First-principles data

Q: What does DFT (r2SCAN) give for MoPt6Cu in P4/mmm?
A: The energy above the hull (EAH) is 19 meV/atom, the atomisation energy per atom is 5.70 eV/atom, the electronic DOS g(EF) is 0.75 per eV per atom, the bare Sommerfeld coefficient is 14.16 mJ/(mol K²), the density is 18.65 g cm⁻³ and the spin-orbit-corrected formation energy per atom is -0.230 eV/atom.

Q: What does r2SCAN+rVV10 give for KS2Sb in C2/c?
A: The heat capacity at constant volume (50 K) is 35.2 J/(mol K), the heat capacity at constant volume (100 K) is 64.8 J/(mol K), the heat capacity at constant volume (200 K) is 87.2 J/(mol K), the heat capacity at constant volume (298 K) is 93.6 J/(mol K), the heat capacity at constant volume (600 K) is 98.0 J/(mol K) and the heat capacity at constant volume (1000 K) is 99.2 J/(mol K).

Q: What does PBEsol+DMFT give for ScCu7O12 in Im-3?
A: The coefficient of the T-linear term in the electronic heat capacity is 26.70 mJ/(mol K²).

Task: estimate the PBEsol+DMFT result for Co5Ge6NiZr in Cmm2.
Answer: coefficient of the T-linear term in the electronic heat capacity 42.11 mJ/(mol K²)

Task: estimate the r2SCAN+rVV10 result for melt-quenched amorphous Ta0.5Bi0.3Al0.12Nb0.08O2.08 (remark: a learned potential made the glass).
Answer: vibrational entropy at 300 K 2.66 k_B per atom and phonon zero-point energy 67.8 meV/atom

Task: estimate the PBEsol+DMFT result for Ni5Zn in Cmmm.
Answer: coefficient of the T-linear term in the electronic heat capacity 65.22 mJ/(mol K²)

Task: estimate the DFT (r2SCAN) result for BiCa6Ni2 in Immm.
Answer: energy above the hull (EAH) 64 meV/atom, atomisation energy per atom 2.98 eV/atom, electronic DOS g(EF) 0.50 per eV per atom, bare Sommerfeld coefficient 10.62 mJ/(mol K²), density 3.64 g cm⁻³ and spin-orbit-corrected formation energy per atom -0.295 eV/atom

Q: What does PBEsol+DMFT give for F5O2Pd in P1 (+2.4% uniaxial strain along [001])?
A: The coefficient of the T-linear term in the electronic heat capacity is 38.824 mJ/(mol K²).

Task: estimate the PBEsol+DMFT result for Al3Ni5 in Cmmm (-1% biaxial strain in the (100) plane).
Answer: coefficient of the T-linear term in the electronic heat capacity 10.704 mJ/(mol K²)

Task: estimate the DFT (r2SCAN) result for Co3Pd3Pt2 in Cmmm.
Answer: energy above the hull (EAH) 33 meV/atom, atomisation energy per atom 4.79 eV/atom, electronic DOS g(EF) 0.58 per eV per atom, bare Sommerfeld coefficient 10.96 mJ/(mol K²), density 13.32 g cm⁻³ and spin-orbit-corrected formation energy per atom -0.051 eV/atom

Q: What does DFT (r2SCAN) give for CaIn9Ni2 in P6/mmm?
A: The energy above the hull (EAH) is 71 meV/atom, the atomisation energy per atom is 2.93 eV/atom, the electronic DOS g(EF) is 0.44 per eV per atom, the bare Sommerfeld coefficient is 12.4 mJ/(mol K²) and the density is 7.08 g cm⁻³.

Task: estimate the PBEsol+DMFT result for AlMn3 in P63/mmc (on the lattice of Mn3Ga).
Answer: coefficient of the T-linear term in the electronic heat capacity 60.44 mJ/(mol K²)

Task: estimate the DFT (r2SCAN) result for doubly substituted AuSn (Au → Pd at 2 of 10 Au sites, Sn → Al at 2 of 10 Sn sites).
Answer: volume change on formation from the elements 0.945 %, enthalpy of formation -0.298 eV/atom and energy relative to competing phases 0.042 eV/atom

Q: What does a learned potential, harmonic, at constant volume, on a structure that the potential relaxed and DFT didn't give for silicon dioxide (SiO2) in C2/c?
A: The constant-volume heat capacity CV at 298 K (MLIP, harmonic approximation) is 43.5 J/(mol K).
Measurements on SiO2 (amorphous, vitreous silica) find a heat capacity of 44.4 J/(mol K) (300 K).

Task: estimate the DFT (r2SCAN) result for CrFeIr2 in Pmmm.
Answer: energy above the hull (EAH) 0.0 meV/atom, atomisation energy per atom 5.83 eV/atom, electronic DOS g(EF) 0.47 per eV per atom, bare Sommerfeld coefficient 4.40 mJ/(mol K²), density 15.3 g cm⁻³ and spin-orbit-corrected formation energy per atom -0.237 eV/atom

Q: What does r2SCAN+rVV10 give for La2YInN in P4/mmm?
A: The energy above the hull (EAH) is 38 meV/atom, the atomisation energy per atom is 5.13 eV/atom, the electronic DOS g(EF) is 0.42 per eV per atom, the bare Sommerfeld coefficient is 5.00 mJ/(mol K²) and the density is 6.50 g cm⁻³.